DFT results

tetragonal ordered LiIn0.5Al0.5S2 (space group I-4), wavelength: 2090 | at 2090 nm, r²SCAN carried to HSE06's gap by Miller's rule | largest effective nonlinear optical coefficient d_eff under phase matching at 2090 nm: 6.03 pm/V | d_eff²/n³ for phase-matched SHG at 2090 nm: 4.389 pm²/V² | Kurtz–Perry effective NLO coefficient dKP at a fundamental wavelength of 2090 nm: 5.25 pm/V | maximum SHG coefficient d for parallel pump and harmonic polarizations at 2090 nm: 7.17 pm/V